Simulation summary

r2SCAN meta-GGA run on GaAl4Cr2V5O18 (space group P-1), (110) surface finished: surface energy γ = 1.5 J/m²